Calculated properties

MoVTe4 in P-3m1 was studied in HSE06, where its magnetization M equals 0.17 μB per atom.